DFT results

[MACE-MPA-0 (machine-learned potential)] orthorhombic tridymite (SiO₂) (space group C222₁, orthorhombic): unit-cell volume (24 atoms) = 379.2 Å³
[MACE-MPA-0 (machine-learned potential)] MgZnSn2O6 (space group R3): unit-cell volume (hexagonal axes, 30 atoms) = 353.8 Å³
[HSE06+D3(BJ)] OsO₂F₄ (space group P6₁, hexagonal): unit cell volume (Z = 6) = 606.2 Å³
[r²SCAN] Os₂LaSi₂ (space group I4/mmm, tetragonal): unit cell volume = 179.6 Å³, number of formula units Z = 2, volume per atom = 17.96 Å³
[r²SCAN] Rh7Si6Te8 (space group P21/c): unit-cell volume (42 atoms) = 822.4 Å³
[GGA-PBEsol] GaP: unit cell volume (Z = 4) = 160.5 Å³, volume per atom = 20.06 Å³
[r²SCAN] Nb3MoO8 (space group Cmmm): unit cell volume = 282.1 Å³, number of atoms in the cell = 24, volume per atom = 11.75 Å³
[MACE-MPA-0 (machine-learned potential)] In₂B₅AlN₈ (space group P3m1, trigonal): cell volume V = 138.0 Å³, number of formula units Z = 1